According to PBE0, ZnCoSr2O2S2 [P3m1] has a cell volume V (8 atoms) of 153.7 Å³. At the HSEsol level, PbGa4S4 [Pa-3] shows a volume of the conventional unit cell (Z = 8) of 1601 Å³. According to r²SCAN, Sn2NiLi2 [I41/amd] has a cell volume of 359.2 Å³ and a number of formula units Z of 4. According to TM, NaK2RbBr4 [P2/m] has a cell volume V of 272.4 Å³ and a number of formula units Z of 1. According to r²SCAN, Bi8MnAl7(BO3)16 [C2] has a volume of the unit cell of 2125 Å³, a number of formula units Z of 2 and a volume per atom of 13.28 Å³. At the r²SCAN level, Zr2Co2Ni [Immm] shows a unit cell volume (10 atoms) of 149.0 Å³. According to revPBE+D3, C15 Laves phase Ir2Ce has a unit cell volume (Z = 8) of 425.0 Å³. According to r²SCAN, PtLaSi2 [Cmcm] has a volume of the unit cell of 315.4 Å³, a number of formula units Z of 4 and a volume per atom of 19.71 Å³. According to r²SCAN, PtY2Si [Amm2] has a volume of the conventional unit cell (Z = 2) of 178.6 Å³. At the LDA level, Ga4TeSeS2 [P3m1] shows a unit-cell volume of 185.1 Å³ and a number of formula units Z of 1. At the PBEsol level, Al4ScBN6 [P3m1] shows a unit-cell volume of 124.2 Å³, a number of formula units Z of 1 and a volume per atom of 10.35 Å³. At the r²SCAN level, GaTiSc [P4/nmm] shows a cell volume (Z = 2) of 115.0 Å³ and a volume per atom of 19.16 Å³. At the r2SCANh level, Cu2CdTiTe4 [P-42m] shows a unit cell volume (Z = 1) of 234.3 Å³ and a volume per atom of 29.29 Å³. At the r²SCAN level, Ga2Ru3MnZr6O2 [R-3m] shows a conventional cell volume (hexagonal axes) of 1314 Å³ and a number of formula units Z of 6. According to rev-vdW-DF2, SnCdS2 [P4mm] has a unit-cell volume (4 atoms) of 97.83 Å³ and a volume per atom of 24.46 Å³. At the revTPSS level, fcc Ni shows a cell volume V (4 atoms) of 41.36 Å³. According to HSE06, BiAgPd4Ni2 [P4/mmm] has a conventional cell volume (Z = 1) of 125.7 Å³ and a volume per atom of 15.71 Å³. At the AM05 level, CuFeSe2 [P-42m] shows a unit cell volume (Z = 2) of 160.4 Å³. According to r2SCAN+rVV10, chalcopyrite InAgTe2 has a unit cell volume (Z = 4) of 535.2 Å³ and a volume per atom of 33.45 Å³. According to PBEsol, L12 In3Y has a cell volume V (Z = 1) of 95.28 Å³. At the r²SCAN level, YLa2S3 [I4/mmm] shows a volume of the unit cell (Z = 2) of 289.2 Å³. At the r²SCAN level, RuBa3P3 [C2/m] shows a cell volume V of 3167 Å³ and a number of atoms in the cell of 112. At the r²SCAN level, Ta2Si [Pnma] shows a unit cell volume (Z = 4) of 194.8 Å³. At the HISS level, Ga3Zn4CuY2 [P-4m2] shows a volume of the unit cell of 178.6 Å³ and a number of atoms in the cell of 10.